| formula | symmetry | functional | result |
|---|---|---|---|
| RhTiF6 | P-1 | r²SCAN+U | volume of the unit cell 105.6 Å³; number of formula units Z 1 |
| Ba2O6SnTi | P4/mmm, tetragonal | DFT-PBE | volume of the unit cell (Z = 1) 139.1 Å³; volume per atom 13.91 Å³ |
| O4TiW | Pnna, orthorhombic | CHGNet 0.3.0 (machine-learned potential) | volume of the unit cell 255.2 Å³; number of atoms in the cell 24; volume per atom 10.63 Å³ |
| Sr2IrCuC | P4/mmm | DFT (LDA) | volume of the unit cell (Z = 1) 105.4 Å³ |
| Ca4O5Sr | R-3m, rhombohedral | DFT-HSE06 | volume of the unit cell (hexagonal axes) 433.2 Å³; number of formula units Z 3 |
| Cl6Rb2W | Fm-3m, cubic | DFT-r2SCAN | volume of the unit cell 986.0 Å³; number of formula units Z 4 |
| B8Rh18Zn11 | P4/mbm, tetragonal | DFT-r2SCAN | volume of the unit cell 894.7 Å³; number of formula units Z 2 |
| B2Fe2In | Cmmm, orthorhombic | DFT-HSE06 | volume of the unit cell 107.0 Å³; number of atoms in the cell 10 |
| KBa2SnBiH2(CN2) | P3m1, trigonal | r²SCAN+rVV10 | volume of the unit cell (Z = 1) 258.1 Å³ |
| AuCo5 | P4/nmm, tetragonal | DFT-r2SCAN | volume of the unit cell 145.3 Å³; number of formula units Z 2; volume per atom 12.11 Å³ |
| Sr2CuAlO4 | P21/m | r²SCAN+rVV10 | volume of the unit cell 454.4 Å³; number of atoms in the cell 32 |
| Co2PbSn3 | Fmm2, orthorhombic | optB86b-vdW | volume of the unit cell (Z = 4) 451.5 Å³; volume per atom 18.81 Å³ |
| K2O2Zn | Immm, orthorhombic | DFT-PBE | volume of the unit cell 181.9 Å³; number of atoms in the cell 10 |
| BrClF2KTi | I4/mmm, tetragonal | DFT-PBEsol | volume of the unit cell 517.5 Å³; number of atoms in the cell 24; volume per atom 21.56 Å³ |
| Cd3Se4Tl2 | P42/mcm, tetragonal | r²SCAN+rVV10 | volume of the unit cell 508.7 Å³; number of atoms in the cell 18 |
| Fe4Ge2Hf | P42/mnm, tetragonal | DFT-r2SCAN | volume of the unit cell (Z = 2) 195.3 Å³; volume per atom 13.95 Å³ |
| InPd5Zn2 | I4/mmm, tetragonal | DFT-r2SCAN | volume of the unit cell (16 atoms) 239.0 Å³ |
| SnGeO2 | P4/nmm | DFT (LDA) | volume of the unit cell 119.1 Å³; number of formula units Z 2; volume per atom 14.89 Å³ |
| MnRb2Se2 | Ibam, orthorhombic | DFT-HSE06 | volume of the unit cell 674.4 Å³; number of formula units Z 4 |
| Ca3Hg2 | P4/mbm, tetragonal | DFT-PBE | volume of the unit cell 308.8 Å³; number of atoms in the cell 10 |
| NaSn2Te3 | Immm, orthorhombic | PET-OMat-S (machine-learned potential) | volume of the unit cell 382.2 Å³; number of formula units Z 2 |
| Ba4PI4Br | C2/m | DFT-PBEsol | volume of the unit cell 881.6 Å³; number of formula units Z 2 |
| In4O9Sc2 | P-3c1, trigonal | DFT-HSE06 | volume of the unit cell (30 atoms) 370.5 Å³ |
| Sr2Co5B4 | Fmmm | DFT-r2SCAN | volume of the unit cell 526.2 Å³; number of formula units Z 4 |